Computed values

CuMnFeS<sub>4</sub> in P4<sub>1</sub>22
functional: r²SCAN
conventional cell volume: 477.7 Å³
number of atoms in the cell: 28
volume per atom: 17.06 Å³

ordered Hf<sub>0.5</sub>Zr<sub>0.5</sub>O<sub>2</sub> in P2<sub>1</sub>/c
functional: DFT-LDA
conventional cell volume (12 atoms): 147.2 Å³
volume per atom: 12.27 Å³

Mg<sub>3</sub>Ga<sub>2</sub>S<sub>6</sub> in R-3m
functional: r²SCAN
conventional cell volume (hexagonal axes): 658.0 Å³
number of atoms in the cell: 33

ordered Al<sub>0.5</sub>In<sub>0.5</sub>Se in P4/mmm
functional: SOGGA
conventional cell volume: 87.84 Å³
number of atoms in the cell: 4
volume per atom: 21.96 Å³

HfScAg8 in P4/m
functional: GGA-PBEsol
conventional cell volume: 171.6 Å³
number of atoms in the cell: 10

Ca<sub>2</sub>TiSnO<sub>6</sub> in R3
functional: MACE-MPA-0+D3(BJ) (machine-learned potential)
conventional cell volume (hexagonal axes): 386.6 Å³
number of formula units Z: 3

BiOF in P2<sub>1</sub>/c
functional: r²SCAN
conventional cell volume: 201.4 Å³
number of atoms in the cell: 12

orthorhombic Mn<sub>3</sub>V<sub>2</sub>O<sub>8</sub>
functional: r²SCAN+U+rVV10
conventional cell volume (Z = 4): 611.0 Å³

LiGaGe in P6<sub>3</sub>mc
functional: r²SCAN
conventional cell volume (6 atoms): 102.3 Å³
volume per atom: 17.05 Å³

CrAu5 in C2/m
functional: r²SCAN
remark: not the ground state
conventional cell volume: 207.0 Å³
number of atoms in the cell: 12
volume per atom: 17.25 Å³

LaO<sub>2</sub> in C2/m
functional: BEEF-vdW
conventional cell volume (Z = 4): 190.8 Å³

HfTiSn<sub>3</sub>S<sub>5</sub>Se<sub>5</sub> in P3m1
functional: PBE+D3(BJ)
conventional cell volume (Z = 1): 344.1 Å³
volume per atom: 22.94 Å³